At the PBEsol level, Y4SeS5 (space group Cm) shows an E_form of -2.1 eV/atom.
According to r2SCAN+U, Mg2Ta2VO8 (space group C2/c, monoclinic) has an E_form of -3.0 eV/atom.
According to r2SCAN+rVV10, ordered CsI0.2Br0.8 (space group Immm, orthorhombic) has an E_form of -2.0 eV/atom.
According to HSE06, MgPH (space group Pnma, orthorhombic) has an E_form of -0.4 eV/atom.
According to r2SCANh, Ag3SBr (space group Cmcm) has an E_form of -0.3 eV/atom.
Experiment gives Bi2Se3 (R-3m) a formation enthalpy of -33.45 kcal/mol, or -0.2901 eV/atom (298 K, thermochemical measurement). According to r2SCAN+D3(BJ), Bi2Se3 (space group P-3m1) has an E_form of -0.4 eV/atom.
At the SevenNet-l3i5 (machine-learned potential) level, ZrPb3O8 (space group C222, orthorhombic) shows an E_form of -1.4 eV/atom.
According to HSE06, MgTi3C (space group Pm-3m, cubic) (remark: doubtful: it includes the strain energy of another functional's geometry) has an E_form of -0.4 eV/atom.
According to r2SCAN+U, DyGaO3 (space group Pnma) has an E_form of -3.1 eV/atom.
According to r2SCAN+rVV10, Cs4RbCa3Br12 (space group Im-3m) has an E_form of -2.0 eV/atom.
According to r2SCAN+rVV10, AgBi7Sb24Se48 (space group Cm, monoclinic) has an E_form of -0.3 eV/atom.
As measured, ICl (P21/c) has a formation enthalpy of -8.4 kcal/mol (298 K). At the r2SCAN level, ICl (space group P2_1/c, monoclinic) shows an E_form of -0.2 eV/atom.